DFT results

Compound; Symmetry; System; Theory; Remark; Result
Ag2MgSiS4; I-4; -; r2SCAN; -; mean longitudinal polar phonon 40 meV
Tl5Pu3O12; P-62m; -; r2SCAN; -; formation energy -1.92 eV/atom
YAg3P2S8; C2/c; hole transport; r2SCAN + spin-orbit coupling; -; "highest power factor over relaxation time (300 K) 7.1 ×10¹⁰ W/(m K² s); highest power factor over relaxation time (600 K) 9.6 ×10¹⁰ W/(m K² s); highest power factor over relaxation time (900 K) 12 ×10¹⁰ W/(m K² s)"
CeInOSe2; P4/nmm; -; r2SCAN; -; states at the Fermi level 0.62 per eV per atom
CaAgRhH6; F-43m; +1.5% uniaxial strain along [001], other dimensions held; r2SCAN; -; "lowest optical phonon at the zone centre (negative if imaginary) -53.52 cm⁻¹; mean electronic relative permittivity 5.040; long-wavelength refractive index (mean over directions) 2.245; birefringence (extraordinary less ordinary index) 0.006"
Fe2TiO5; Pm; -; r2SCAN+U; -; "gain of the lowest order found, collinear or not, over the try's own 17.0 meV per magnetic atom; gain of a non-collinear order with the crystal held 14.6 meV per magnetic atom; angle between the nearest spins that lie on no one line 90 °; gain of a non-collinear order over the lowest collinear one 17.0 meV per magnetic atom; gain of a non-coplanar order over the lowest flat or collinear one 0.0 meV per magnetic atom; lead of the lowest order, collinear or not, over parallel spins 227 meV per magnetic atom"
Pr3CuSi3; Imm2; -; r2SCAN+rVV10; "4f moments left out; the magnetic order is undecided"; "largest atomic moment 0.20 μB; magnetisation 0.00 T; size of the spin polarisation at Fermi level 0.00 %; lead of parallel spins over the best other order -1 meV per magnetic atom"
Pd2AuCu3; P4/mmm; -; r2SCAN+SOC; -; density of states within about 0.2 eV of the Fermi level 0.263 states/eV per atom
La2TiRh4Sb3; P-4m2; -; r2SCAN; -; "plasma frequency 2.60 eV; rms Fermi velocity 2.99 ×10⁵ m/s; resistivity times mean free path 23.6 ×10⁻¹⁶ Ω m²; lowest plasma frequency 2.13 eV; highest plasma frequency 2.81 eV; resistivity times mean free path along best axis 19.6 ×10⁻¹⁶ Ω m²"
orthorhombic barium disilicide; -; conduction-band electrons; HSE06 + spin-orbit coupling; -; "Seebeck coefficient at 600 K (doping 1e+18 per cm³) -667 μV/K; Seebeck coefficient at 600 K (doping 1e+19 per cm³) -470 μV/K; Seebeck coefficient at 600 K (doping 1e+20 per cm³) -283 μV/K; Seebeck coefficient at 600 K (doping 1e+21 per cm³) -129 μV/K"
InGa2BAs2P2; Cm; -; r2SCAN; -; "hole mass (harmonic mean over directions) 0.168 m_e; highest zone-centre vibration of the computed cell 619.8 cm⁻¹; energy of mixing from InGa2BAs4 and InGa2BP4 in the Cm structure -3.493 meV/atom"
magnesium silver antimonide; Pnma; -; r2SCAN; -; resistivity times mean free path along worst axis 145 ×10⁻¹⁶ Ω m²
Rb2Sc2Te3S; R3m; (01-15) surface; r2SCAN+rVV10; -; surface energy 0.40 J/m2
Ca2Fe7O11; C2/m; (110) surface, ending in O (out of FeO2) over Fe and, on the other side, ending in O over FeO (out of FeO2) and O; r2SCAN; -; "mean surface energy 1.21 J/m²; mean tensile surface stress averaged over directions 1.2 N/m"
SrTeSe2; Pm; Sr vacancy, site 1a at 0 0 0, in the growth that favours it most; r2SCAN+rVV10 with HSE06 band edges; further charges may be stable; "formation energy with Fermi level at valence band top (charge -2) 1.54 eV; formation energy with Fermi level at valence band top (charge -3) 2.91 eV; formation energy with Fermi level at valence band top (charge -4) 4.31 eV"
K2PaI2Br4; C2/m; -; r2SCAN+rVV10; -; "quadrupole coupling size (I) 140 MHz; highest NQR line (I) 42.0 MHz; field gradient Vzz (Br) 4.24 ×10²¹ V/m²; field gradient's asymmetry (Br) 0.21; quadrupole coupling size (Br) 31.7 MHz; highest NQR line (Br) 15.9 MHz"
amorphous ZrSiO4; -; interstitial H, mean over sites; HSE06; "this method failed its lab check; a learned potential made the glass; the carrier often lies away from the defect"; "transition level above valence band (+1/0) 4.78 eV; transition level below conduction band (+1/0) 0.79 eV; transition level above valence band (0/-1) 3.68 eV; transition level below conduction band (0/-1) 1.88 eV"
Ni6Ga2H; Fm-3m; -; r2SCAN; -; formation energy -0.29 eV/atom
Sc6RuSb2; P-62m; -; r2SCAN; -; "electrons per atom (filled shells, Sc 3d) 1.8; band centre from the Fermi level (filled shells, Sc 3d) -1.73 eV; electrons per atom (filled shells, Ru 4d) 7.5; band centre from the Fermi level (filled shells, Ru 4d) -2.45 eV; electrons per atom (filled shells, Sb 5s) 1.6; band centre from the Fermi level (filled shells, Sb 5s) -10.08 eV"
CuNiF4; P21/c; at T = 300 K; r2SCAN+U; -; "median free path (heat carriers) 16 nm; median speed (heat carriers) 2.7 km/s; median lifetime (heat carriers) 5.4 ps"
C22H14Cl2O; Pc; -; r2SCAN+rVV10; -; hole mass (along a) 0.79 m_e
Y3Sc4Rh4; Immm; -; r2SCAN; -; states at the Fermi level 0.67 per eV per atom
C4H4TlI3N2; P-1; -; r2SCAN+D3(BJ); -; "lattice constant a 7.388 Å; lattice constant b 9.527 Å; lattice constant c 9.618 Å; density 3.804 g/cm³; mean distance to the nearest neighbour 1.571 Å; shortest distance from N to its first shell of neighbours 1.330 Å"
PbZn26S27; F-43m; -; r2SCANh; -; calculated band gap 2.10 eV
CdIn2HfN4; I-42m; -; r2SCAN; -; volume 15.6 Å³/atom
BaLa2Pt9; R-3m; -; r2SCAN; -; "shear modulus 53.5 GPa; Young's modulus 144 GPa; Poisson ratio 0.35; density 15.3 g/cm³; hydrostatic bulk modulus 159 GPa; universal anisotropy index 0.38"
SrPd2Au3; P6/mmm; -; r2SCAN; -; bulk modulus 114 GPa
hexagonal cobalt(II) selenide; -; -; r2SCAN; -; "unscreened plasma energy of free electrons 5.35 eV; least unscreened plasma energy over polarisations 4.69 eV; lowest plasmon 21.59 eV; plasmonic quality −ε1/ε2 at 633 nm 0.32; sunlight absorbed by an opaque piece 42 %; daylight through a 10 nm film 36 %"
cubic Ag2O (110) deposited on trigonal SiO2 (01-11); -; -; r2SCAN+rVV10 with HSE06 band edges; -; "valence offset (film less substrate) 2.80 eV; conduction offset (film less substrate) -4.03 eV"
Fe3Ni4Ga (101); I4/mmm; -; r2SCAN; -; surface energy 1.95 J/m2
RbKSr2I6; R3; -; PBE0-1/3; -; "calculated widest gap near the Fermi level 6.362 eV; calculated gap between filled and empty levels 6.362 eV"
A15 Mo3Ir; -; -; rMS-RPBEl; -; volume 15.3 Å³/atom